Computed values

r2SCAN+U predicts that Bi₂ZnFeO₆ in P4mm, #99 has a number of 3d electrons per iron atom in filled states of 5.7, a barycentre of the filled part of the Fe 3d band referenced to the Fermi energy of -5.57 eV, a number of 2p electrons per oxygen atom in filled states of 5.0 and a barycentre of the filled part of the O 2p band referenced to the Fermi energy of -2.98 eV.